First-principles data

Calculations on wurtzite LiI with SCAN yield a conventional cell volume of 129.5 Å³ and a number of formula units Z of 2.
Calculations on IrFe2MnO6 in P-1, no. 2 with r²SCAN+U yield a conventional cell volume of 427.6 Å³, a number of formula units Z of 4 and a volume per atom of 10.69 Å³.
With r²SCAN, we obtain for Al2Ga2Ce in I4/mmm, no. 139 a conventional cell volume of 197.8 Å³ and a number of formula units Z of 2.
With GGA-PBE, we obtain for ullmannite-type IrBiSe a conventional cell volume of 260.5 Å³ and a number of formula units Z of 4.
With HISS, we obtain for cubic BaTiO3 in Pm-3m a conventional cell volume of 62.24 Å³, a number of atoms in the cell of 5 and a volume per atom of 12.45 Å³.
Calculations on KGaO2 in P4/mmm with rev-vdW-DF2 yield a conventional cell volume of 59.40 Å³ and a number of formula units Z of 1.
Calculations on Ni3Co3Cu2 in R-3m, no. 166 with GGA-PBE yield a conventional cell volume (hexagonal axes, 24 atoms) of 269.5 Å³.
With PET-OMAD-S (machine-learned potential), we obtain for AlGa2PAs2 in I-4m2, no. 119 a conventional cell volume (Z = 2) of 262.6 Å³.
Calculations on CuLuRbSe3 in Cmcm, no. 63 with r²SCAN+rVV10 yield a conventional cell volume (24 atoms) of 624.0 Å³ and a volume per atom of 26.00 Å³.
With r²SCAN, we obtain for RbHg2F6 in Fm-3m a conventional cell volume (36 atoms) of 681.1 Å³.
With GGA-PBEsol, we obtain for perovskite MnRbF3 in Pm-3m, no. 221 (remark: not the ground state) a conventional cell volume (5 atoms) of 76.21 Å³.
Calculations on AlCd2LiO4 in I-42m, no. 121 with MACE-MPA-0 (machine-learned potential) yield a conventional cell volume of 218.4 Å³ and a number of atoms in the cell of 16.
Calculations on AlGaN2 in R3m, no. 160 with r²SCAN yield a conventional cell volume (hexagonal axes) of 130.8 Å³, a number of atoms in the cell of 12 and a volume per atom of 10.90 Å³.
With PET-OMat-S (machine-learned potential), we obtain for Nb2AlN in P63/mmc a conventional cell volume of 114.1 Å³ and a number of formula units Z of 2.
With r²SCAN, we obtain for CoFeCeGe2 in I-4m2, no. 119 a conventional cell volume (Z = 2) of 172.7 Å³.
With MACE-MPA-0 (machine-learned potential), we obtain for post-perovskite MgSiO3 a conventional cell volume (20 atoms) of 168.7 Å³.